Computed values

When MnPtRhPd6 intermetallic in Cm, No. 8 is calculated with DFT (r2SCAN) (remark: not the ground state), the total magnetic moment per formula unit is 7.33 μB.
When Sc3TiO6 in P-62m is calculated with DFT (PBEsol) (remark: another spin order may be lower), the total magnetic moment per formula unit is 0.59 μB.
When Cu4Be intermetallic in I4/mmm, No. 139 is calculated with DFT (r2SCAN), the magnetic moment is 0.00 μB per formula unit.
When cubic CuZrF6 is calculated with DFT (r2SCAN) (remark: the magnetic order is undecided), the magnetic moment is 1.00 μB per formula unit.
We ran r2SCAN+D3 on rutile NiF2 (remark: in its own antiferromagnetic order) and found that its M_tot is 0.00 μB per formula unit.
We ran DFT (r2SCAN) on Nb7Ni6 intermetallic in R-3m, No. 166 (remark: the magnetic order is undecided) and found that its magnetic moment per formula unit is 1.27 μB.
We ran r2SCAN+rVV10 on RbScTe2 in R-3m and found that its total magnetic moment per formula unit is 0.00 μB.
When SrCaFe2O6 (strontium calcium iron oxide) in P4/mmm, No. 123 is calculated with LAK (remark: another spin order may be lower), the magnetic moment is 7.92 μB per formula unit.
When KTlI2 (potassium thallium iodide) in I41/amd, No. 141 is calculated with DFT (r2SCAN), the magnetic moment is 0.00 μB per formula unit.
When NiZnGa4 intermetallic in P4/mmm, No. 123 is calculated with DFT (PBEsol), the magnetic moment is 0.00 μB/formula unit.
When Cs2KSb (cesium potassium antimonide) in F-43m, No. 216 is calculated with r2SCAN+rVV10, the magnetic moment is 0.00 μB per formula unit.
We ran DFT (r2SCAN) on NiPtO3 in R-3 and found that its magnetic moment per formula unit is 0.00 μB.
When Li3InSiSe5 in Pna21, No. 33 is calculated with r2SCAN+rVV10, the total magnetic moment is 0.00 μB per formula unit.
We ran DFT (PBEsol) on ErCoAgB2 (erbium cobalt silver boride) in I-4m2, No. 119 (remark: another spin order may be lower) and found that its magnetic moment per formula unit is 2.63 μB.
We ran r2SCAN+U on NaMnBr3 in R-3 and found that its total magnetic moment is 0.00 μB per formula unit.
When KBiP2S6 in P21, No. 4 is calculated with DFT (PBE), the M_tot is 0.00 μB per formula unit.